Computed values

Within r2SCAN + spin-orbit coupling, TaMnCo4 (F-43m) is found to have a spin magnetization of 1.47 T.

Within r2SCAN + spin-orbit coupling, ScNiRhPd (#47) is found to have a spin magnetization of 0.21 T.